Within r2SCAN+rVV10 with HSE06 band edges, substitutional O on the Sb site in KCdSb (space group #129) (in the growth limit that most favours this defect) is found to have a defect formation energy of the +1 charge state for EF at the valence band edge of 1.51 eV, a defect formation energy of the 0 charge state for EF at the valence band edge of 1.88 eV and a defect formation energy of the -1 charge state for EF at the valence band edge of 2.40 eV.
VMoGaC (space group #186) was studied in r²SCAN, where its reflectance at 450 nm equals 51 %, its reflectance at 550 nm equals 47 %, its reflectance at 633 nm equals 42 % and its reflectance at 650 nm equals 42 %.
La2Pd2Pt6Sb (space group #38) was studied in r²SCAN, where its width of the hyperbolic region equals 0.00 eV and its average interband contribution to Im(ε) in the 800–2500 nm range equals 41.
Within GGA-PBEsol, CdPt5As (space group #123) (in the unit cell of CdPt5P) (remark: without LO-TO splitting) is found to have a maximum zone-center phonon frequency (no LO-TO splitting) of 260 cm-1.